Computed values

## Hf2PtS6 (P-3m1)
r²SCAN+D3(BJ) results
m_e*: 0.59 m_e